First-principles data

Calculations on Hf5ZrFe4 (space group P4/mmm) with r²SCAN yield a mean Bader charge (Hf) of 1.04 e, a mean Bader charge (Zr) of 0.09 e and a mean Bader charge (Fe) of -1.32 e. Calculations on YVF5 (space group C2/c) with r2SCAN+U yield a mean Bader charge (Y) of 2.41 e, a mean Bader charge (V) of 1.64 e and a mean Bader charge (F) of -0.81 e. Calculations on Cd2ScSbO6 (space group R3) with r²SCAN yield a mean Bader charge (Cd) of 1.32 e, a mean Bader charge (Sc) of 2.14 e, a mean Bader charge (Sb) of 3.07 e and a mean Bader charge (O) of -1.31 e. With r²SCAN, we obtain for ZnGa6Al (space group C2/m) a mean Bader charge (Zn) of -0.14 e, a mean Bader charge (Ga) of -0.12 e and a mean Bader charge (Al) of 0.87 e.